Calculated properties

Crystal & Symmetry & Functional & Remark & Result \\
\hline
Sc6RhP2 & P-62m & optB88-vdW & - & unit cell volume 172.6 Å³; number of atoms in the cell 9 \\
U2H2Te & #139 & PBE & - & unit cell volume (Z = 2) 156.5 Å³ \\
Y2SiGeO7 & Cm & TPSS & - & unit-cell volume 301.9 Å³; number of atoms in the cell 22; volume per atom 13.72 Å³ \\
Zn17Y2 & #166 & r²SCAN & - & unit cell volume (hexagonal axes, Z = 3) 881.8 Å³ \\
In7N2P5 & #119 & r²SCAN & - & unit-cell volume (28 atoms) 627.8 Å³; volume per atom 22.42 Å³ \\
In7Ir4Ca3 & #12 & r²SCAN & - & conventional cell volume (28 atoms) 618.0 Å³ \\
1T-NbSe2 & P-3m1 & vdW-DF-cx & - & unit-cell volume 63.52 Å³; number of formula units Z 1 \\
CsHSe & P21/m & PET-OMat-S+D3(BJ) (machine-learned potential) & - & unit cell volume (6 atoms) 196.5 Å³ \\
Li4HgO3 & P-1 & r²SCAN & - & cell volume (Z = 1) 83.12 Å³ \\
Al2Ag2TeSe3 & #5 & HSE06 & - & unit-cell volume 419.8 Å³; number of formula units Z 2; volume per atom 26.24 Å³ \\
W4Gd2O15 & #2 & r2SCAN+U+rVV10 & - & cell volume 601.9 Å³; number of atoms in the cell 42 \\
Ga5C3N & #186 & PBEsol & - & volume of the unit cell (Z = 2) 218.1 Å³ \\
CdMgGa2In2O8 & #6 & PBEsol & - & volume of the conventional unit cell 171.6 Å³; number of atoms in the cell 14 \\
CoIrPt & #156 & LDA & not the ground state & cell volume V 39.39 Å³; number of atoms in the cell 3 \\
Ti3MoGe2 & P2/m & PBEsol & - & volume of the unit cell 90.70 Å³; number of atoms in the cell 6 \\
Hg2STe & #156 & PET-OMat-S+D3(BJ) (machine-learned potential) & - & unit cell volume 122.0 Å³; number of atoms in the cell 4; volume per atom 30.51 Å³ \\
Ta2AgLiSe6 & #146 & PBEsol & - & cell volume V (hexagonal axes) 654.7 Å³; number of atoms in the cell 30; volume per atom 21.82 Å³ \\
Sn3SiGe4 & #146 & PBE & - & cell volume V (hexagonal axes) 602.5 Å³; number of formula units Z 3; volume per atom 25.10 Å³ \\
NbTaN2 & #51 & PBE & - & cell volume (8 atoms) 85.87 Å³; volume per atom 10.73 Å³ \\
Nd2TeO6 & #19 & r²SCAN & - & volume of the conventional unit cell 520.6 Å³; number of atoms in the cell 36 \\
AlSeCl & #31 & r2SCAN+rVV10 & - & cell volume (6 atoms) 154.7 Å³; volume per atom 25.79 Å³ \\
ZnCdSeTe & #9 & Stillinger-Weber (force field) & - & unit cell volume 447.8 Å³; number of formula units Z 4; volume per atom 27.99 Å³ \\
blythite (Mn5Si3O12) & - & r2SCANh & - & unit cell volume 1640 Å³; number of atoms in the cell 160 \\
HgCu2SiSSe3 & #8 & PET-MAD-S 1.6 (machine-learned potential) & - & unit cell volume (16 atoms) 347.1 Å³ \\